Simulation summary

At the DFT-r2SCAN level, V2MnCoIr2Ga2 (P-4m2) shows a field gradient Vzz (V) of -0.91 ×10²¹ V/m², a field gradient's asymmetry (V) of 0.51, a quadrupole coupling size (V) of 1.15 MHz, a highest NQR line (V) of 0.239 MHz, a field gradient Vzz (Mn) of -0.38 ×10²¹ V/m² and a field gradient's asymmetry (Mn) of 0.00.
According to r2SCAN+rVV10, C2H4CdIN5 (P21/c) has a field gradient Vzz (Cd) of 5.05 ×10²¹ V/m², a field gradient's asymmetry (Cd) of 0.91, a field gradient Vzz (I) of 38.5 ×10²¹ V/m², a field gradient's asymmetry (I) of 0.12, a quadrupole coupling size (I) of 641 MHz and a highest NQR line (I) of 192 MHz.
According to DFT-r2SCAN, Ti6AlBi2 (P-62m) has a field gradient Vzz (Al) of -2.01 ×10²¹ V/m², a field gradient's asymmetry (Al) of 0.00, a quadrupole coupling size (Al) of 7.13 MHz, a highest NQR line (Al) of 2.14 MHz, a field gradient Vzz (Bi) of 10.2 ×10²¹ V/m² and a field gradient's asymmetry (Bi) of 0.00.
According to DFT-r2SCAN, Ca2MnS3 (Pnma) has a field gradient Vzz (Mn) of -1.53 ×10²¹ V/m², a field gradient's asymmetry (Mn) of 0.60, a quadrupole coupling size (Mn) of 12.2 MHz and a highest NQR line (Mn) of 3.44 MHz.
According to DFT-r2SCAN, CaFe3Si2 (P6/mmm) has a field gradient Vzz (Si) of -4.72 ×10²¹ V/m² and a field gradient's asymmetry (Si) of 0.00.
At the DFT-r2SCAN level, VRu5Ga4 (P4/mmm) shows a field gradient Vzz (V) of 1.87 ×10²¹ V/m², a field gradient's asymmetry (V) of 0.00, a quadrupole coupling size (V) of 2.35 MHz and a highest NQR line (V) of 0.505 MHz.
According to DFT-r2SCAN, La2In3Al (Fmmm) has a field gradient Vzz (Al) of 1.01 ×10²¹ V/m², a field gradient's asymmetry (Al) of 0.04, a quadrupole coupling size (Al) of 3.58 MHz and a highest NQR line (Al) of 1.07 MHz.
At the r2SCAN+rVV10 level, CsGdZnS3 (Cmcm) shows a field gradient Vzz (Cs) of 6.19 ×10²¹ V/m², a field gradient's asymmetry (Cs) of 0.51, a quadrupole coupling size (Cs) of 0.513 MHz, a highest NQR line (Cs) of 0.107 MHz, a field gradient Vzz (Gd) of 6.93 ×10²¹ V/m² and a field gradient's asymmetry (Gd) of 0.44.
At the DFT-r2SCAN level, CaAg2Au4Ge (R-3m) shows a field gradient Vzz (Ca) of 0.44 ×10²¹ V/m², a field gradient's asymmetry (Ca) of 0.00, a quadrupole coupling size (Ca) of 0.435 MHz, a highest NQR line (Ca) of 0.093 MHz and a field gradient's asymmetry (Ag) of 0.00.
According to DFT-r2SCAN, TiNbMoZn (P4mm) has a field gradient Vzz (Zn) of -2.87 ×10²¹ V/m², a field gradient's asymmetry (Zn) of 0.00, a quadrupole coupling size (Zn) of 8.46 MHz and a highest NQR line (Zn) of 2.54 MHz.
According to r2SCAN+rVV10, C7H7ClN2S (P-1) has a field gradient Vzz (S) of 21.4 ×10²¹ V/m², a field gradient's asymmetry (S) of 0.42, a quadrupole coupling size (S) of 36.0 MHz, a highest NQR line (S) of 18.5 MHz, a field gradient Vzz (Cl) of 34.6 ×10²¹ V/m² and a field gradient's asymmetry (Cl) of 0.10.
At the DFT-r2SCAN level, Fe10AlB3 (Fm-3m) shows a field gradient Vzz (Al) of 0.00 ×10²¹ V/m², a field gradient Vzz (B) of 0.29 ×10²¹ V/m², a field gradient's asymmetry (B) of 0.00, a quadrupole coupling size (B) of 0.283 MHz and a highest NQR line (B) of 0.142 MHz.
According to DFT-r2SCAN, Sr2Pt2Ge (Fdd2) has a field gradient Vzz (Sr) of -7.86 ×10²¹ V/m², a field gradient's asymmetry (Sr) of 0.99, a quadrupole coupling size (Sr) of 57.9 MHz, a highest NQR line (Sr) of 8.84 MHz and a field gradient Vzz (Ge) of -3.93 ×10²¹ V/m².
According to DFT-r2SCAN, Rh2MoGa (P4/mmm) has a field gradient Vzz (Rh) of 3.05 ×10²¹ V/m², a field gradient's asymmetry (Rh) of 0.00, a field gradient Vzz (Mo) of 2.38 ×10²¹ V/m², a field gradient's asymmetry (Mo) of 0.00, a quadrupole coupling size (Mo) of 1.27 MHz and a highest NQR line (Mo) of 0.380 MHz.
At the DFT-r2SCAN level, Sr2GaIrO6 (P21/c) shows a field gradient Vzz (Sr) of 3.19 ×10²¹ V/m², a field gradient's asymmetry (Sr) of 0.96, a quadrupole coupling size (Sr) of 23.5 MHz, a highest NQR line (Sr) of 3.61 MHz, a field gradient Vzz (Ga) of 3.89 ×10²¹ V/m² and a field gradient's asymmetry (Ga) of 0.20.
At the DFT-r2SCAN level, TiNi6Al6 (Immm) shows a field gradient Vzz (Ti) of -2.89 ×10²¹ V/m², a field gradient's asymmetry (Ti) of 0.15, a quadrupole coupling size (Ti) of 17.2 MHz and a highest NQR line (Ti) of 3.69 MHz.
According to DFT-r2SCAN, PbAl2Ti2O8 (P-3) has a field gradient Vzz (Ti) of -1.94 ×10²¹ V/m², a field gradient's asymmetry (Ti) of 0.00, a quadrupole coupling size (Ti) of 11.6 MHz and a highest NQR line (Ti) of 2.49 MHz.
At the DFT-r2SCAN level, La2Ni4IrSn3 (P-4m2) shows a field gradient Vzz (La) of -0.91 ×10²¹ V/m², a quadrupole coupling size (La) of 4.51 MHz and a highest NQR line (La) of 0.965 MHz.
At the r2SCAN+rVV10 level, CoPt2Te6 (P-31m) shows a field gradient Vzz (Co) of 2.30 ×10²¹ V/m², a field gradient's asymmetry (Co) of 0.00, a quadrupole coupling size (Co) of 23.4 MHz, a highest NQR line (Co) of 5.01 MHz, a field gradient Vzz (Te) of -17.5 ×10²¹ V/m² and a field gradient's asymmetry (Te) of 0.06.
At the r2SCAN+rVV10 level, C3H6N2O (I41/a) shows a field gradient Vzz (O) of -11.6 ×10²¹ V/m², a field gradient's asymmetry (O) of 0.91, a quadrupole coupling size (O) of 7.21 MHz, a highest NQR line (O) of 1.94 MHz, a field gradient Vzz (N) of -8.74 ×10²¹ V/m² and a field gradient's asymmetry (N) of 0.25.
At the r2SCAN+rVV10 level, RbKZn2Sb2 (P-3m1) shows a field gradient Vzz (Sb) of -11.5 ×10²¹ V/m², a field gradient's asymmetry (Sb) of 0.00, a quadrupole coupling size (Sb) of 151 MHz and a highest NQR line (Sb) of 45.4 MHz.
At the DFT-r2SCAN level, Hf2Zr2C3 (C2/m) shows a field gradient Vzz (Hf) of -22.5 ×10²¹ V/m², a field gradient's asymmetry (Hf) of 0.37, a quadrupole coupling size (Hf) of 1830 MHz, a highest NQR line (Hf) of 387 MHz, a field gradient Vzz (Zr) of 7.77 ×10²¹ V/m² and a field gradient's asymmetry (Zr) of 0.08.
At the r2SCAN+rVV10 level, Tl2HgIn2Cl6 (P-1) shows a field gradient Vzz (Tl) of -4.58 ×10²¹ V/m², a field gradient Vzz (In) of -18.8 ×10²¹ V/m², a field gradient's asymmetry (In) of 0.08, a quadrupole coupling size (In) of 350 MHz and a highest NQR line (In) of 58.4 MHz.
At the DFT-r2SCAN level, Sm2CF2 (P-3m1) shows a field gradient Vzz (C) of -0.041 ×10²¹ V/m², a field gradient's asymmetry (C) of 0.00, a field gradient Vzz (F) of 0.38 ×10²¹ V/m² and a field gradient's asymmetry (F) of 0.00.